First-principles data

[r²SCAN] BCa₂HN₂ in Pnma, calculated at 600 K: phonon thermal conductivity = 2.2 W m-1 K-1, isotope-pure lattice thermal conductivity (LTC) = 2.2 W m-1 K-1, lattice thermal conductivity at a grain size of 100 nm = 2.0 W m-1 K-1, lattice component of thermal diffusivity = 0.87 mm²/s, ρc_v = 2.54 MJ/(m³ K), heat-capacity-weighted mean anharmonic linewidth relative to frequency (%) = 5.4
[r²SCAN] γ-CuTi in P4/nmm, calculated at 600 K (remark: metallic, and in good metals electrons carry most of the heat; by r2SCAN, their part is 39 W/(m K) at 300 K; the lattice part leaves out scattering by electrons, so may be too high): lattice contribution to the thermal conductivity parallel to a = 5.3 W m-1 K-1, κ_L,b = 5.3 W m-1 K-1, κ_L along c = 5.0 W m-1 K-1